Q: What does r²SCAN+U give for the lithium uranium oxide LiU₃O₈ [Amm2, #38]?
A: The unsigned on-site spin magnetic moment (U, w/ SOC) is 0.83 μB.

Task: estimate the r²SCAN+rVV10 result for Rb3La3PaS8 [R-3m].
Answer: unsigned on-site spin magnetic moment (Pa, w/ SOC) 0.82 μB and total spin moment (SOC included) 0.93 μB per formula unit

Task: estimate the r²SCAN+rVV10 result for the potassium protactinium plutonium telluride K₄PaPu₃Te₈ [R3̄m, #166].
Answer: unsigned on-site spin magnetic moment (Pa, w/ SOC) 1.07 μB, unsigned on-site spin magnetic moment (Pu, w/ SOC) 4.97 μB and total spin moment (SOC included) 16.48 μB per formula unit

Task: estimate the DFT-r2SCAN result for the lithium neptunium vanadium selenide Li₄Np₃VSe₈ [R3̄m, #166].
Answer: unsigned on-site spin magnetic moment (Np, w/ SOC) 3.39 μB, unsigned on-site spin magnetic moment (V, w/ SOC) 2.52 μB and total spin moment (SOC included) 13.62 μB per formula unit

Q: What does DFT-r2SCAN give for the radium zinc americium oxide RaZnAm₂O₅ [I4/mcm, #140]?
A: The unsigned on-site spin magnetic moment (Am, w/ SOC) is 5.19 μB and the total spin moment (SOC included) is 11.66 μB per formula unit.

Task: estimate the DFT-r2SCAN result for CrCmOTe₂ [C2/m, #12].
Answer: magnitude of the Cm spin magnetic moment with spin-orbit coupling 6.21 μB

Q: What does DFT-r2SCAN give for Mg2MnNpO8 [Cmmm]?
A: The unsigned on-site spin magnetic moment (Mn, w/ SOC) is 2.09 μB and the total spin moment (SOC included) is 1.99 μB per formula unit.

Task: estimate the r²SCAN+rVV10 result for the mercury gold uranium telluride HgAuUTe₃ [Cmcm, #63].
Answer: unsigned on-site spin magnetic moment (U, w/ SOC) 2.00 μB and total spin moment (SOC included) 1.94 μB per formula unit

Q: What does DFT-r2SCAN give for VMnPtGa [F-43m]?
A: The unsigned on-site spin magnetic moment (V, w/ SOC) is 2.27 μB, the unsigned on-site spin magnetic moment (Mn, w/ SOC) is 3.65 μB and the total spin moment (SOC included) is 1.18 μB per formula unit.

Q: What does DFT-r2SCAN give for scheelite YbPO₄?
A: The unsigned on-site spin magnetic moment (Yb, w/ SOC) is 0.77 μB and the total spin moment (SOC included) is 0.86 μB per formula unit.

Q: What does DFT-r2SCAN give for Hf3CrCo8 [R3m]?
A: The unsigned on-site spin magnetic moment (Hf, w/ SOC) is 0.27 μB, the unsigned on-site spin magnetic moment (Cr, w/ SOC) is 3.26 μB and the total spin moment (SOC included) is 13.49 μB per formula unit.

Task: estimate the r²SCAN+U result for WMnCaSrO₆ [F4̄3m, #216].
Answer: unsigned on-site spin magnetic moment (Mn, w/ SOC) 4.12 μB